According to r2SCAN with HSE06 band edges, Ca-site Li in MgCa4Si2N6 (Fddd) (16g (0.12, 0.12, 0.47), in the defect's most favourable growth limit) (remark: further charges may be stable) has an energy of formation for net charge 0 with the electron chemical potential at the VBM of 2.20 eV and an energy of formation for net charge -1 with the electron chemical potential at the VBM of 2.64 eV.
According to r²SCAN, GaCuPd (P3m1) has a minimum copper–gallium bond distance d_min of 2.41 Å and a minimum palladium–gallium bond distance d_min of 2.64 Å.
At the r²SCAN level, HfCuIn (Cmcm) shows an Im ε_inter at ħω = 3 eV of 17 and an Im ε_inter at ħω = 5 eV of 11.
At the r²SCAN level, Rh3Co3CaAs4 (P-6m2) shows a Co NQCC (absolute value) of 17.9 MHz, a maximum cobalt nuclear quadrupole resonance (NQR) frequency of 3.55 MHz, an electric field gradient Vzz at Rh of 3.55 ×10²¹ V/m² and an EFG asymmetry (Rh) of 0.63.